Compound	Space group	Theory	Result
GdBO2F2	Cmcm	PBE	cell volume 317.8 Å³; number of atoms in the cell 24
ErPtGa	Pnma	r²SCAN	volume of the conventional unit cell (Z = 4) 227.0 Å³
CdGa4Sb4Te	Cm	r2SCAN+rVV10	unit-cell volume 591.8 Å³; number of atoms in the cell 20; volume per atom 29.59 Å³
Ta4AlC3	P63/mmc	RPBE	cell volume V 208.6 Å³; number of formula units Z 2